Computed values

The (112) surface of MnCrO4 (Cmcm) (ending in O over O) was studied in r²SCAN+U, where its O surface-atom displacement along the outward normal, referenced to the slab center equals 0.20 Å.

Within r²SCAN+U, cubic NaIn2CrF6 (Fm-3m, #225) is found to have a calculated VBM–CBM gap of 2.81 eV.

Within r²SCAN, tetragonal V3Cr2Ga (P4/mmm, #123) is found to have a n(Ga 4p) per atom summed over filled states of 2.6 and a centre of gravity of the occupied Ga 4p states with respect to the Fermi energy of -3.21 eV.

Within DFT-LDA, tetragonal NiPt2Fe (P4/mmm, #123) is found to have a net magnetic moment μ of 1.13 μB/atom.

monoclinic BaFe2I8 (C2/m, #12) was studied in HSE, where its highest Fe on-site moment magnitude within atom-centered spheres equals 3.88 μ_B and its highest I on-site moment magnitude within atom-centered spheres equals 0.12 μ_B.

Within r²SCAN+rVV10, orthorhombic BaPdBi2 (Cmmm, #65) is found to have an unscreened Drude plasma energy of 2.54 eV, a lowest volume plasmon energy Ep of 10.18 eV, a plasmonic quality factor −ε1/ε2 at 633 nm of 0.05, an opaque-surface solar absorptance α_sol of 48 %, a visible light transmittance of a 10 nm film of 34 % and a spectral width of the hyperbolic regime of 0.00 eV.

Within r²SCAN, cubic Cd6SnO8 (Fm-3m, #225) is found to have an a-axis length of 9.370 Å.

Within GGA-PBEsol, trigonal Ta2VSiC4 (P3m1, #156) is found to have a bulk modulus B of 216 GPa.

Within r²SCAN, rhombohedral Pb4CdF10 (R-3m, #166) is found to have an avg. Bader charge (Pb) of 1.62 e, an avg. Bader charge (Cd) of 1.53 e and an avg. Bader charge (F) of -0.80 e.

Within r²SCAN, the neutral vacancy (V_{In}) in face-centered tetragonal indium metal (under indium-rich conditions) is found to have a ΔEf of 0.12 eV. In the lab, In (I4/mmm) shows a vacancy formation energy of 0.45 eV.

TaW2Mo5 (I4/mmm) was studied in r²SCAN (remark: metallic, and in good metals electrons carry most of the heat), where its κel at room temperature from the Wiedemann–Franz relation equals 160 W/(m K), its B/G equals 2.14, its compressional wave velocity equals 5.80 km/s, its S-wave velocity VS equals 3.11 km/s, its mean sound velocity vm equals 3.47 km/s, its ΘD equals 411 K and its minimum lattice thermal conductivity equals 1.1 W/(m K).

ZrNi4Rh (F-43m) was studied in r²SCAN, where its magnetization equals 0.30 T and its spin polarization P at the Fermi energy equals -51 %.

A Se-on-In substitution (Se_{In}) in melt-quenched amorphous In40O60 (mean of the individual site values) was studied in HSE (remark: this method failed its lab check; a learned potential made the glass; often metastable), where its (0/+) donor level above the valence band equals 3.13 eV and its (0/+) donor level below the conduction band equals -1.02 eV.

Within r²SCAN, Sr2SnO4 (Cmce) is found to have an avg. Bader charge (Sr) of 1.60 e, an avg. Bader charge (Sn) of 2.55 e and an avg. Bader charge (O) of -1.44 e.

Within r²SCAN with HSE06 band edges, a vanadium-on-Cd substitution in monoclinic Na3Cd2AsO6 (C2/m, #12) is found to have an E_ZPL (electron capture, initial charge +2) of 1.64 eV, a reorganisation energy λ for electron capture by a centre of charge +2 of 1.02 eV, an average phonon energy ⟨ħω⟩ for electron trapping at a defect of charge +2 of 54 meV and a lower limit of the Huang-Rhys parameter for electron capture at q = +2 of 18.8.

Within HSE, Y on Hf's site next to interstitial F in monoclinic HfO2 (P21/c) (remark: Y_Hf–F_i(+1) can rearrange into a lower defect; Y_Hf–F_i(+1) is lower with its parts further apart; the host may rearrange around Y_Hf–F_i(+1); a lower state of Y_Hf–F_i(+1) may be missing; Y_Hf–F_i can rearrange into a lower defect; the host may rearrange around Y_Hf(+1); F_i(+1) can rearrange into a lower defect; F_i can rearrange into a lower defect) is found to have an E_bind for Fermi level at the host's own trapped hole's level (positive = bound) of 0.74 eV.

Within GGA-PBEsol, Ru4Pd2Ag7Zn2Ge2Si (P4/mmm) is found to have a density ρ of 10.55 g/cm^3, a formation energy with respect to competing phases of 55 meV per atom and an electronic density of states at the Fermi level N(EF) of 0.35 per eV per atom.

K4Na2Fe(HF2)3F6 (P2) was studied in r²SCAN+U, where its ΔEf equals -2.65 eV atom⁻¹.

Within GGA-PBEsol, tetragonal AgAuZnSiTe4 (I-4, #82) is found to have a ΔEf of -0.08 eV atom⁻¹.

Free carriers (electrons) in rhombohedral ZnSnAsP (R3m, #160) was studied in HSE06 + SOC, where its (S²σ/τ)_max at room temperature equals 9.6 ×10¹⁰ W/(m K² s), its (S²σ/τ)_max at T = 600 K equals 29 ×10¹⁰ W/(m K² s) and its (S²σ/τ)_max at T = 900 K equals 52 ×10¹⁰ W/(m K² s).

monoclinic Li2PbNpS4 (P2/m, #10) was studied in r²SCAN, where its electron effective mass equals 9.40 m_e.

Within r²SCAN+rVV10, NdZn(100) (Pm-3m)/zinc pyrovanadate (110) (C2/m) (remark: this method failed a lab check: work of separation) is found to have a work of interfacial separation of 3.13 J/m^2.

MnNi2Pd2Cu3 (P4mm) (1 + 1 superlattice) was studied in DFT-LDA, where its net magnetic moment μ equals 0.43 μB/atom.

Within r²SCAN, ε-tantalum(III) nitride (P-62m, #189) is found to have an unscreened Drude plasma energy of 3.24 eV, a lowest volume plasmon energy Ep of 0.66 eV, a threshold photon energy ħω_ib for interband absorption of 1.02 eV, a width Δ(ħω) of the transparency band above the plasmon of 0.35 eV, an opaque-surface solar absorptance α_sol of 54 % and a visible light transmittance of a 10 nm film of 31 %.

Hf4FeNiP2 (Pm) was studied in r²SCAN, where its n(Hf 5d) per atom summed over filled states equals 3.2, its centre of gravity of the occupied Hf 5d states with respect to the Fermi energy equals -2.42 eV, its n(Fe 3d) per atom summed over filled states equals 6.8, its centre of gravity of the occupied Fe 3d states with respect to the Fermi energy equals -2.28 eV, its n(Ni 3d) per atom summed over filled states equals 8.7 and its centre of gravity of the occupied Ni 3d states with respect to the Fermi energy equals -2.52 eV.

Within r²SCAN+rVV10 with HSE06 band edges, interstitial H in Ag3TaS4 (P-43m) (in the growth that favours it most) (remark: further charges may be stable) is found to have a defect formation energy at mid-gap of 2.35 eV.

monoclinic BaCa2Pd2 (C2/m, #12) was studied in r²SCAN, where its wavelength of the reflectance dip equals 400 nm and its reflectance at the local minimum of the reflection spectrum equals 37 %.

Within r²SCAN, tetragonal Mg2InGa (P4/mmm, #123) is found to have an unscreened Drude plasma energy of 9.51 eV, a minimum unscreened plasma energy over polarizations of 9.03 eV, a lowest volume plasmon energy Ep of 12.25 eV, a plasmonic quality factor −ε1/ε2 at 633 nm of 0.38, an opaque-surface solar absorptance α_sol of 17 % and a visible light transmittance of a 10 nm film of 13 %.

cubic tripotassium hexafluoroaluminate (K3AlF6) (Fm-3m, #225) (under biaxial strain of +1% in the (001) plane) was studied in GLLB-SC, where its calculated VBM–CBM gap equals 12.42 eV.

Within r²SCAN, orthorhombic Zr2Ru5Si3 (Cmc2_1, #36) is found to have an elastic stiffness C55 of 112 GPa and an elastic stiffness C66 of 115 GPa.

Within r²SCAN, monoclinic CuGe2P3 (Cc, #9) is found to have a maximum thickness-shear-mode (TSM) coupling coefficient k² of 0.4 %, a largest thin-film piezoelectric coefficient e31,f of 0.26 C/m2 and a maximum thin-film energy harvesting figure of merit of 0.45 GPa.

hexagonal SrGaAsO (P6_3mc, #186) (T = 600 K) was studied in r²SCAN, where its median phonon mean free path for heat conduction equals 13 nm, its median speed of heat-carrying phonons equals 2.3 km/s and its median lifetime of heat-carrying phonons equals 5.7 ps.